First-principles data

With PBEsol+SOC, we obtain for TaRh₂Zn (#139) a plasma energy of 4.9 eV, a root mean square Fermi speed of 0.65 ×10⁶ m/s, a states of both spins at Fermi level of 0.31 per eV per atom, an electron phonon coupling lambda of 0.23, a transport electron phonon coupling of 0.26 and a phonon energy below which half of the transport coupling lies of 15 meV.